Within DFT (r2SCAN), SrNa<sub>3</sub>B<sub>5</sub>O<sub>10</sub> (P-1) is found to have an energy above the convex hull of 0.0 meV atom⁻¹, a crystal binding energy relative to isolated atoms of 6.00 eV/atom and a ρ of 2.78 g/cm³.

Within DFT (r2SCAN), Zr<sub>2</sub>Se (P4/nmm) (remark: metallic, and in good metals electrons carry most of the heat) is found to have an electronic part of the thermal conductivity at 300 K derived from the electrical resistivity via the W–F law of 9.5 W/mK, a K/μ of 1.96, a longitudinal sound velocity of 4.77 km/s, a transverse speed of sound of 2.63 km/s, an average acoustic velocity of 2.93 km/s, a Θ<sub>D</sub> of 313 K and a κ<sub>min</sub> of 0.72 W/mK.

Within r2SCAN+rVV10, a-In<sub>0.58</sub>Sn<sub>0.33</sub>Ga<sub>0.09</sub>O<sub>1.67</sub> (remark: a learned potential made the glass) is found to have a mass density of 6.665 g/cm³, a Young's modulus of 117.136 GPa, an average cation CN of 5.625, an average bond length of 2.111 Å and a formation energy per atom of -1.796 eV/atom.

CrMo<sub>2</sub>W (F-43m) was studied in DFT (r2SCAN), where its frequency of the lowest Γ-point optical mode (negative values denote imaginary frequencies) equals 187.2 cm⁻¹.

Within hybrid DFT (HSE06), Sr2Co2GaGe (P4mm) (remark: doubtful: a missing or small moment may come from starting with too little spin, or none) is found to have a mean atomic volume of 24.2 A^3/atom.

Mn6N (C2/m) was studied in DFT (r2SCAN), where its mean atomic volume equals 13.2 A^3/atom.

BiLa<sub>2</sub>Se (R-3m) was studied in r2SCAN+rVV10, where its mean atomic volume equals 32.1 A^3/atom.

Sn<sub>11</sub>AsS<sub>24</sub> (R-3) was studied in r2SCAN+rVV10, where its mean atomic volume equals 22.9 A^3/atom.

Within DFT (r2SCAN), B<sub>2</sub>PSb (R3m) is found to have a calculated smallest valence-to-conduction band gap at the same k-point of 1.687 eV.

W<sub>2</sub>CaO<sub>6</sub> (C2/m) (at a temperature of 600 K) was studied in r2SCAN+U, where its intragranular κ<sub>lat</sub> along the a axis (grain size 100 nm) equals 3.0 W/mK, its b-axis lattice thermal conductivity of a single 100 nm grain equals 3.2 W/mK and its single-grain lattice thermal conductivity κ<sub>l</sub> (c axis, 100 nm grain) equals 1.6 W/mK.

Within r2SCAN with spin–orbit coupling, p-type conduction in CaSr<sub>2</sub>Ba<sub>3</sub>Te<sub>6</sub> (C2/m) is found to have a S (900 K, doping 1e+18 cm⁻³) of 623 μV K⁻¹, a S (900 K, doping 1e+19 cm⁻³) of 425 μV K⁻¹, a S (900 K, doping 1e+20 cm⁻³) of 234 μV K⁻¹ and a S (900 K, doping 1e+21 cm⁻³) of 82 μV K⁻¹.

SnAlV<sub>4</sub> (Cmmm) was studied in DFT (r2SCAN), where its n(V 3d) per atom summed over filled states equals 4.0, its occupied V 3d band center relative to the Fermi level equals -1.27 eV, its n(Al 3p) per atom summed over filled states equals 2.4, its occupied Al 3p band center relative to the Fermi level equals -2.81 eV, its n(Sn 5s) per atom summed over filled states equals 1.3 and its occupied Sn 5s band center relative to the Fermi level equals -8.29 eV.

PtMoS<sub>2</sub>Se<sub>2</sub> (P-6m2) was studied in rVV10, where its frequency of the lowest Γ-point optical mode (negative values denote imaginary frequencies) equals 20.67 cm⁻¹.

Nb<sub>3</sub>CuSe<sub>6</sub> (P6<sub>3</sub>/mcm) was studied in DFT (r2SCAN), where its zz component of the Cu electric-field-gradient tensor in its principal axis system equals 0.54 ×10²¹ V/m², its asymmetry parameter η of the Cu EFG tensor equals 0.00, its modulus of the copper nuclear quadrupole coupling e²Qq/h equals 2.88 MHz, its highest-frequency Cu NQR line equals 1.44 MHz, its zz component of the Se electric-field-gradient tensor in its principal axis system equals 7.09 ×10²¹ V/m² and its asymmetry parameter η of the Se EFG tensor equals 0.81.

Al<sub>2</sub>CS (I-42d) was studied in DFT (r2SCAN), where its centre of the most intense infrared absorption band equals 728 cm⁻¹, its maximum IR mode intensity equals 1142 km/mol, its total IR intensity equals 3771 km/mol and its highest polar LO phonon frequency equals 852 cm⁻¹.

Al<sub>2</sub>CTe (I-42d) was studied in r2SCAN with spin–orbit coupling (remark: The undoped crystal's own electrons and holes change the coefficient by 10 μV/K or more up to 10¹⁸ per cm³ at 900 K, and the second set's often at heavier doping and lower temperature too. Those values hang on the gap, and on giving electrons and holes the same relaxation time. r2SCAN usually makes a gap too narrow. HSE06 gives these bands a gap of 1.26 eV), where its undoped thermopower at 600 K with ∇T along a equals -508 μV K⁻¹, its undoped thermopower at 900 K with ∇T along a equals -336 μV K⁻¹, its Seebeck coefficient S<sub>c</sub> of the undoped material at 600 K equals -133 μV K⁻¹ and its Seebeck coefficient S<sub>c</sub> of the undoped material at 900 K equals -70 μV K⁻¹.

SiH<sub>3</sub>F (silyl fluoride) (P2<sub>1</sub>/c) (under +1.5% shear between [001] and [010]) was studied in HSE06+D3, where its calculated smallest valence-to-conduction band gap at the same k-point equals 7.632 eV, its strain energy per atom equals -0.144 meV atom⁻¹ and its shear component of the stress tensor equals 0.028 GPa.

OsSi<sub>2</sub> (osmium disilicide) (Cmce) was studied in DFT (r2SCAN), where its modulus of rigidity (G) equals 135 GPa, its Young's modulus equals 336 GPa, its lateral contraction ratio ν equals 0.25, its ρ equals 9.66 g/cm³, its bulk modulus B equals 219 GPa and its universal elastic anisotropy index equals 0.08. Experiment gives it a density of 9.66 g/cm³ (orthorhombic, X-ray density, X-ray diffraction).

Within r2SCAN+rVV10, the Si(100) (Fd-3m)/FeP<sub>2</sub>(101) (Pnnm) interface is found to have a work of separation W<sub>sep</sub> of 2.50 J/m^2, a shortest nearest-neighbor distance across the interface of 2.22 Å and an interface dipole potential of -0.537 eV.

Within HSE06 with spin–orbit coupling, ScCuGe (P-62m) is found to have a Seebeck coefficient at zero doping and 300 K with 1/τ(E) ∝ DOS(E) of -12 μV K⁻¹, a Seebeck coefficient at zero doping and 600 K with 1/τ(E) ∝ DOS(E) of -14 μV K⁻¹ and a Seebeck coefficient at zero doping and 900 K with 1/τ(E) ∝ DOS(E) of -9 μV K⁻¹.

Ni<sub>7</sub>Nb<sub>6</sub> μ phase (10-11) (4.1 Å thin film) was studied in hybrid DFT (HSE06), where its density of states N(E) averaged over approximately E<sub>F</sub> ± 0.2 eV equals 0.796 states/eV per atom.

hcp argon (P6<sub>3</sub>/mmc) (at 4 GPa) was studied in r2SCAN+rVV10, where its mean atomic volume equals 25.4 A^3/atom.

FrLa3F10 (Fm-3m) was studied in DFT (r2SCAN), where its CBM effective mass equals 5.80 m0.

BaLaAuTe3 (Cmcm) was studied in HSE06 with spin–orbit coupling, where its intrinsic σ/τ at 600 K equals 4.5e-05 ×10¹⁸ per Ω m s and its intrinsic σ/τ at 900 K equals 0.0036 ×10¹⁸ per Ω m s.

Within hybrid DFT (HSE06), a neutral vacant Sc site (VSc) in ordered ScTe<sub>0.5</sub>S<sub>0.5</sub> (P6<sub>3</sub>/mmc) (32-atom host supercell) is found to have a density of states N(E) averaged over approximately E<sub>F</sub> ± 0.4 eV of 0.315 states/eV per atom.

Within DFT (r2SCAN), ScAcF<sub>6</sub> (R-3) is found to have an enthalpy of formation of -4.30 eV/atom.

Within DFT (r2SCAN), MgPdCuAl (F-43m) is found to have a reflectance at 450 nm of 45 %, a reflectance at 550 nm of 37 %, a reflectance at 633 nm of 77 % and a reflectance at 650 nm of 81 %.

P-type conduction in PtYGe<sub>2</sub> (Immm) was studied in HSE06 with spin–orbit coupling, where its maximum PF/τ at 300 K equals 0.60 ×10¹⁰ W/(m K² s), its maximum PF/τ at 600 K equals 2.4 ×10¹⁰ W/(m K² s) and its maximum PF/τ at 900 K equals 4.5 ×10¹⁰ W/(m K² s).

Within DFT (r2SCAN), ZnPtLa<sub>2</sub> (Amm2) is found to have a spectral width of the indefinite-permittivity range of 0.00 eV and an interband ε<sub>2</sub> averaged over 800–2500 nm of 47.

Within PBEsol+DMFT, FeMn (P4/nmm) is found to have a maximum dynamically screened moment of a d shell in the paramagnetic state of 1.537 μB and a largest instantaneous d-electron local moment of 2.340 μB.

Within r2SCAN with HSE06 band edges, VPt on Si(001) (remark: this method failed its lab check) is found to have a φ<sub>Bn</sub> of 0.44 eV and a φ<sub>Bp</sub> of 0.68 eV.

NaCaLuH6 (P-6) was studied in PBEsol+D3(BJ), where its frequency of the lowest Γ-point optical mode (negative values denote imaginary frequencies) equals 62.09 cm⁻¹.